CsFeS3Sc [Cmcm, no. 63]
functional: DFT (r2SCAN)
scandium electric field gradient (Vzz): 1.39 ×10²¹ V/m²
EFG asymmetry (Sc): 0.64
Sc quadrupolar coupling constant CQ (absolute value): 7.38 MHz
max. NQR freq. (Sc): 1.51 MHz

Hf3Ti2In [Cmmm]
functional: DFT (r2SCAN)
hafnium 5d occupation number per atom: 3.1
EF-referenced center of mass of the occupied Hf 5d partial DOS: -1.49 eV
titanium 3d occupation number per atom: 2.8
EF-referenced center of mass of the occupied Ti 3d partial DOS: -1.10 eV
indium 5s occupation number per atom: 1.1
EF-referenced center of mass of the occupied In 5s partial DOS: -6.30 eV

Cu2O2Sr [I4_1/amd, no. 141], -1% uniaxial strain along [001]
functional: TM
volume: 14.3 A^3/atom

CaCrNiO9P2 [Pnma, no. 62]
functional: r2SCAN+U shifted to the HSE06 gap
refractive index n (λ → ∞): 1.82
electronic part of the relative permittivity (εel): 3.30
index of refraction at 589 nm: 1.87
double refraction at long wavelengths: 0.127
birefringence at a wavelength of 589 nm: 0.184
direct absorption onset at α = 1 μm⁻¹: 3.06 eV

Mg2Zn3S4Se [R3m]
functional: PET-OMAD-S (machine-learned potential)
frequency of the lowest Γ-point optical mode (negative values denote imaginary frequencies): 32.84 1/cm

AgCeF5 [C2/c, no. 15]
functional: DFT (r2SCAN)
E_f: -3.11 eV atom⁻¹

alpha-CaF2, O_F-V_F complex
functional: hybrid DFT (HSE06)
E(1+/0) - E_VBM: 3.71 eV
E_CBM - E(1+/0): 5.74 eV
E(0/1-) - E_VBM: 8.27 eV
E_CBM - E(0/1-): 1.19 eV
E(1-/2-) - E_VBM: 9.20 eV
E_CBM - E(1-/2-): 0.25 eV

B2O6ScY [R-3, no. 148]
functional: DFT (r2SCAN)
incompressibility: 161 GPa

PtRhSn2 [P-3m1, no. 164]
functional: DFT (r2SCAN)
Rh–Sn nearest-neighbor distance: 2.69 Å
Pt–Sn nearest-neighbor distance: 2.74 Å

AgAl4 [Immm]
functional: DFT (r2SCAN)
Ag 4d partial density of states at the Fermi level per eV per Ag atom: 0.075
Al 3p partial density of states at the Fermi level per eV per Al atom: 0.25

Ag2SrZn3 [P6/mmm, no. 191], on the lattice of SrAu3Ag2
functional: hybrid DFT (HSE06)
calculated energy band gap: 0.00 eV

3R-NbSe2, -1% biaxial strain in the (0001) plane
functional: rVV10
frequency of the lowest Γ-point optical mode (negative values denote imaginary frequencies): 124.7 1/cm

SZn [P6_3mc, no. 186]
functional: DFT (r2SCAN)
pressure coefficient dω/dp of the highest optical phonon: 4.8 cm-1/GPa
Gruneisen parameter of the highest phonon mode: 1.10
smallest Gruneisen parameter of phonon modes at 50 cm-1 and above: -1.1
volumetric elastic modulus: 79 GPa
expt.: SZn (phase not stated): bulk modulus = 77.1 GPa

Al2GaInO6 [C2/c, no. 15]
functional: DFT (r2SCAN)
highest phonon frequency ω_max: 915 1/cm
highest long-wavelength LO phonon frequency ωLO: 915 1/cm
first moment of the normalized phonon density of states: 426 1/cm
Debye temperature from the mean lattice vibrational frequency: 817 K
largest gap in the vibrational density of states (VDOS): 31 1/cm
phonon zero-point energy EZP: 79.2 meV/atom

TaNbNiP [P21/m]
functional: DFT (r2SCAN)
E_f: -0.77 eV atom⁻¹

Sc2Ir3Si4 [Cmce]
functional: DFT (r2SCAN)
interband contribution to ε2 at 3 eV: 12
interband contribution to ε2 at 5 eV: 10

C5H12ClNO2 [P21]
functional: r2SCAN+rVV10 shifted to the HSE06 gap
direct absorption onset at α = 1 μm⁻¹: 6.75 eV
calculated energy difference ΔE (absorption onset minus band gap): 0.10 eV
direct absorption onset at α = 10 μm⁻¹: 8.05 eV
direct optical absorption coefficient α at λ = 589 nm: 0.00 per μm
limiting efficiency of a 0.5-micrometre-thick solar cell based on the direct absorption spectrum: 0.0 %

As2GeS6Tl2 [P-3, no. 147]
functional: r2SCAN+rVV10
⟨V_Bader⟩(Tl): 28.8 Å³
⟨V_Bader⟩(Ge): 11.3 Å³
⟨V_Bader⟩(As): 18.3 Å³
⟨V_Bader⟩(S): 26.0 Å³

Br6In2NaTi [P-1, no. 2]
functional: r2SCAN+U+rVV10
net magnetic moment μ: 0.00 μB per atom

Cs2PuBr5Cl [I4mm]
functional: r2SCAN+rVV10
m*_DOS (electrons): 16 m0
NC (300 K): 1.6e+21 per cm³
energy separation to the next conduction band of the same spin: 0.00 eV
effective mass of holes: 3.9 m0
m*_DOS,h: 3.8 m0
effective density of states in the valence band at 300 K: 1.9e+20 per cm³

InSc2Zr [P4/mmm, no. 123]
functional: PET-OMAD-S (machine-learned potential)
remark: doubtful: it relaxed to a cell whose proportions differ from the given one's by over 8%
frequency of the lowest Γ-point optical mode (negative values denote imaginary frequencies): 93.50 1/cm

Se3TaTeW [Pm, no. 6]
functional: r2SCAN+rVV10
hole eff. mass (a direction): 0.53 m0
effective mass of holes in the b direction: 2.0 m0
effective mass of holes along c*: 5.7 m0

PRbSe6 [Pca2_1, no. 29]
functional: r2SCAN+rVV10
effective mass of holes in the b direction: 1.4 m0
hole eff. mass (a direction): 6.1 m0
hole effective mass along [001]: 7.6 m0

FrPuO4 [P4/mmm]
functional: DFT (r2SCAN)
convex hull distance ΔE_hull: 0.0 meV/atom
density: 7.74 g cm⁻³
spin-orbit-corrected formation energy per atom: -2.451 eV atom⁻¹

Mg6Zn2Al [Immm]
functional: DFT (r2SCAN)
width of the photon-energy range with hyperbolic dispersion: 0.00 eV
average interband dielectric loss factor ε″ over the 800–2500 nm band: 76

GaZn5Zr6(0 1 1) surface [Immm, no. 71], terminated by Zn over Zr, Zn, Zr and Ga
functional: DFT (r2SCAN)
workfunction: 3.79 eV

B2CdO5Sr [C2/c, no. 15]
functional: DFT (r2SCAN)
cadmium 4d occupation number per atom: 9.9
band center ε_4d − E_VBM of occupied Cd states: -6.06 eV
boron 2p occupation number per atom: 1.1
band center ε_2p − E_VBM of occupied B states: -4.53 eV
oxygen 2p occupation number per atom: 5.1
band center ε_2p − E_VBM of occupied O states: -2.71 eV

As_Si at the graded SiO2/Si(111) interface, 1.95×10¹⁴ per cm²
functional: hybrid DFT (HSE06)
remark: a nearly equal site gives another shift; an idealized interface; this method failed its lab check
interfacial segregation energy (Si bulk reference): -0.01 eV

LaPPd(10-10) surface [P6_3/mmc, no. 194], terminated by PdP over 2 La
functional: DFT (r2SCAN)
directionally averaged tensile surface stress: 0.6 N/m

Ca2Pt4Zn3Sn [P-4m2], Al substituting for Zn (5-fold site), 1 in 12
functional: DFT (PBEsol)
ΔE_sub: -1.18 eV

Fe3Pt [I4/mmm]
functional: r2SCAN + SOC
Pt orbital magnetic moment (spin quantization axis along c): 0.092 Bohr magnetons
orbital moment per Pt atom (M ∥ a): 0.106 Bohr magnetons

HfIrMgZn [F-43m, no. 216]
functional: DFT (r2SCAN)
incompressibility: 145 GPa